Simulation summary

Compound; Functional; Remark; Result
Fm-3m Al(100) on P4/mmm NbRu(111), fit 4; r2SCAN+rVV10; -; "work of separation 4.32 J/m²; shortest interfacial contact distance 2.41 angstrom; ΔΦ (Al relative to NbRu) -0.118 eV"
Na2Se(111) deposited on RuS2(100); r2SCAN+rVV10; -; "work of separation 0.430 J/m²; shortest interfacial contact distance 2.64 angstrom; interfacial dipole shift -1.26 eV"
Co2MnSi(110) deposited on MnSb(10-10); r2SCAN+rVV10; -; "work of separation 2.41 J/m²; shortest interfacial contact distance 2.49 angstrom; ΔΦ (Co2MnSi relative to MnSb) 0.05 eV"
CaCd2As2(0001) deposited on PbS(111), fit 2; r2SCAN+rVV10; -; "work of separation 0.662 J/m²; shortest interfacial contact distance 2.64 angstrom; interfacial dipole shift 0.0406 eV"
In(101) deposited on monoclinic MoO2(100), fit 3; r2SCAN+rVV10; -; "work of separation 0.960 J/m²; shortest interfacial contact distance 2.31 angstrom; ΔΦ (In relative to MoO2) -0.334 eV"
AgBr(100) deposited on Ge(100), fit 3; r2SCAN+rVV10; -; "work of separation 0.748 J/m²; shortest interfacial contact distance 2.46 angstrom; interfacial dipole shift 0.488 eV"
BPO4(100) deposited on Ga2AsP(112) [zincblende (110)]; r2SCAN+rVV10; -; "work of separation 0.14 J/m²; shortest interfacial contact distance 3.08 angstrom; interfacial dipole shift -0.11 eV"
Mo2B(101) deposited on Ba4As2O(110); r2SCAN+rVV10; this method failed a lab check: work of separation; work of separation 1.57 J/m²